First-principles data

HSE gives Ba5 Nb2 O17 Rb3 Ti1 V1 (P1, no. 1) a computed least direct gap of 4.83 eV and a computed band gap with spin-orbit coupling of 4.82 eV. HSE gives Rb4OCl2 (I-42d) a computed least direct gap of 2.97 eV. HSE gives Ac3 N8 P2 Pa1 (P-3m1, no. 164) a computed least direct gap of 3.06 eV, a computed band gap with spin-orbit coupling of 2.89 eV and a computed least direct gap with spin-orbit coupling of 2.91 eV. r²SCAN predicts that brownmillerite dicalcium aluminate has a computed least direct gap of 4.34 eV. r²SCAN predicts that Ag7 Nb1 O24 S6 (R-3, no. 148) has a computed least direct gap of 1.93 eV. GW (G0W0@r²SCAN) predicts that tungsten(VI) oxide (WO3) (P6_3cm, no. 185) has a computed least direct gap of 3.61 eV, a quasiparticle weight at valence top of 0.73, a quasiparticle weight at conduction bottom of 0.79, a computed band gap with spin-orbit coupling of 3.45 eV and a computed least direct gap with spin-orbit coupling of 3.47 eV. Measurements on WO3 (P21/c) find a smallest direct gap of 3.5 eV (direct optical gap, photoelectrochemical). Measurements on WO3 (monoclinic I (γ-WO3), P21/c) find a band gap of 2.79 eV (powder, sheet-like crystals, mainly {002} facets). HSE predicts that La2 O7 Sr1 Te1 (P2_1/c, no. 14) has a computed least direct gap of 4.91 eV, a computed band gap with spin-orbit coupling of 4.81 eV and a computed least direct gap with spin-orbit coupling of 4.90 eV. r²SCAN+rVV10 gives C10H6N2O4 (C2/c) a computed least direct gap of 2.53 eV. HSE predicts that marokite (CaMn2O4) has a computed least direct gap of 3.76 eV. HSE predicts that Bi1 Ca2 Li1 Se4 (P2/m, no. 10) has a computed least direct gap of 2.30 eV, a computed band gap with spin-orbit coupling of 1.58 eV and a computed least direct gap with spin-orbit coupling of 1.64 eV. HSE gives As4 Cd1 Ga2 Sn1 (I-42m, no. 121) a computed least direct gap of 0.63 eV. HSE predicts that Cu1 Ga1 S1 Te1 (Cc, no. 9) has a computed least direct gap of 1.63 eV. HSE predicts that Am1 S3 U1 (Pnma, no. 62) has a computed least direct gap of 0.27 eV. HSE predicts that Pr2(HPO3)3·H2O (P21/c) (remark: 4f levels left out) has a computed least direct gap of 7.45 eV. HSE predicts that Ag1 F6 Fe1 Pb1 (P4_2nm, no. 102) has a computed least direct gap of 3.69 eV and a computed band gap with spin-orbit coupling of 3.61 eV. r²SCAN+rVV10 predicts that Br2 Ca3 Cu2 O4 (I4/mmm, no. 139) has a computed least direct gap of 1.30 eV.